Calculated properties

Crystal & Symmetry & Method & Result \\
\hline
InSeS & C2/m & DFT-PBEsol & volume of the conventional unit cell 271.1 Å³; number of formula units Z 4; volume per atom 22.59 Å³ \\
NOCl2 & P21 & r2SCAN+D4 & cell volume V 353.3 Å³; number of atoms in the cell 16 \\
Mo2W3N5 & P-6m2 & rSCAN & volume of the unit cell 101.1 Å³; number of atoms in the cell 10 \\
NbIr3 & P63/mmc & DFT-PBEsol & cell volume (Z = 2) 117.0 Å³ \\
SrCaCdF6 & P-3m1 & DFT-r2SCAN & unit-cell volume 255.1 Å³; number of formula units Z 2 \\
HfO2 & P42/nmc & SevenNet-l3i5 (machine-learned potential) & unit cell volume (6 atoms) 67.51 Å³; volume per atom 11.25 Å³ \\
Ti5SiC6 & P31m & DFT-r2SCAN & unit cell volume (12 atoms) 140.5 Å³ \\
hcp indium metal & P63/mmc & optB88-vdW & volume of the unit cell 55.41 Å³; number of atoms in the cell 2; volume per atom 27.71 Å³ \\
CsYW2O8 & Pccm & DFT-HSE06 & unit-cell volume 398.9 Å³; number of atoms in the cell 24 \\
HfTaZn & Ima2 & MACE-MPA-0 (machine-learned potential) & volume of the unit cell 215.5 Å³; number of atoms in the cell 12; volume per atom 17.96 Å³ \\
Sr2CdO3 & Immm & DFT-r2SCAN & cell volume V 189.4 Å³; number of atoms in the cell 12 \\
Mg3SnPb2As3Sb3 & Cm & DFT-r2SCAN & unit cell volume 763.9 Å³; number of formula units Z 2; volume per atom 31.83 Å³ \\
Pt3Ni3GeSi5 & P4mm & DFT-r2SCAN & unit cell volume 160.2 Å³; number of atoms in the cell 12 \\
Na3NO3Se & R3c & DFT-PBEsol & volume of the unit cell (hexagonal axes) 687.9 Å³; number of formula units Z 6 \\
YbScAs & I4/mmm & r2SCAN+rVV10 & unit cell volume 270.2 Å³; number of formula units Z 4 \\
FePtCoNi5 & P4/mmm & DFT-HSE06 & unit cell volume (Z = 1) 94.74 Å³ \\